DFT results

- GdCuOSe (P4/nmm): PBEsol+SOC largest spin moment on one atom 6.720 μB, largest orbital moment on one atom, in size 0.027 μB